{"formula": "KHI₂", "sg": "Immm", "xc": "r2SCANh, of the electrons alone, at long wavelengths", "birefringence": 0.500, "refr. index": 1.750}
{"formula": "BiMn₂Te", "sg": "P-6m2", "xc": "r2SCAN meta-GGA", "mean atomic volume [Å^3/atom]": 24.6}
{"formula": "V₂MgO₄", "sg": "Cm", "xc": "HSE06 hybrid DFT", "electronic part of the relative permittivity (εel)": 4.32, "refr. index": 2.08, "birefringence": 0.122, "below-gap reflectance": 0.123, "electronic polarizability [Å³ per formula unit]": 9.37}
{"formula": "LaScO₃/PbSnO₃, (001) orientation, at the in-plane lattice constant of LaScO₃", "xc": "a dielectric-dependent hybrid with spin–orbit coupling", "remark": "this method failed a lab check: barrier for electrons", "CBO (PbSnO₃ relative to LaScO₃) [eV]": -2.502}
{"formula": "Sr2LaGaO", "sg": "P4/mmm", "xc": "r2SCAN+rVV10", "resistivity × MFP, worst axis [×10⁻¹⁶ Ω m²]": 137}
{"formula": "C₁₅H₁₅N₅O₂", "sg": "P-1", "xc": "r2SCAN+rVV10", "mean atomic volume [Å^3/atom]": 9.3}
{"formula": "CaBa₂B₆O₁₂", "sg": "R-3c", "case": "at 300 kelvin", "xc": "r2SCAN meta-GGA", "percentage ratio of third-order to harmonic forces under classical thermal sampling": 13}
{"formula": "NbCo₃O₈", "sg": "Cc", "xc": "r2SCAN+U", "mh at 12° to the (100) plane normal [m₀]": 3.2, "effective mass of holes at 12° to the c-axis [m₀]": 4.9, "m*h,b [m₀]": 9.2}
{"formula": "MnPt3Al2", "sg": "Imma", "xc": "r2SCAN meta-GGA", "density of electronic states at εF [per eV per atom]": 0.30}
{"formula": "RuFeHf₂", "sg": "P4/mmm", "xc": "r2SCAN meta-GGA", "reflectivity for light of wavelength 450 nm [%]": 49, "reflectivity for light of wavelength 550 nm [%]": 49, "reflectivity for light of wavelength 633 nm [%]": 49, "reflectivity for light of wavelength 650 nm [%]": 50}
{"formula": "ZrPa₅", "sg": "C2/m", "xc": "r2SCAN meta-GGA", "dNN(Pa–Pa) [Å]": 3.12, "dNN(Zr–Zr) [Å]": 3.18}
{"formula": "Ru₃Ge₂", "sg": "P2/m", "xc": "r2SCAN meta-GGA", "mean atomic volume [Å^3/atom]": 13.7}
{"formula": "Al₅Rh₂Hf", "sg": "I4/mmm", "xc": "r2SCAN meta-GGA", "ε1 at 633 nm": 4.8, "absorptive part ε2 of the complex permittivity for 633 nm light": 22}
{"formula": "Ga₂Pd₃Mn", "sg": "P2/m", "xc": "r2SCAN meta-GGA", "4p orbital population per Ga atom (occupied states)": 2.3, "occupied Ga 4p band center relative to the Fermi level [eV]": -4.07}
{"formula": "NiGa₂S₄ (nickel gallium sulfide)", "sg": "P-3m1", "xc": "r2SCAN+rVV10", "3d orbital population per Ni atom (occupied states)": 8.5, "nickel 3d band centre (filled states only, valence band top at zero) [eV]": -2.59, "4s orbital population per Ga atom (occupied states)": 1.0, "gallium 4s band centre (filled states only, valence band top at zero) [eV]": -8.90, "4p orbital population per Ga atom (occupied states)": 1.7, "3p orbital population per S atom (occupied states)": 4.6}
{"formula": "ZnCdMg₂Te₄", "sg": "Cm", "case": "+1.5% strain along [010], no Poisson relaxation", "xc": "DD-RSH-CAM", "calculated bandgap energy [eV]": 2.67}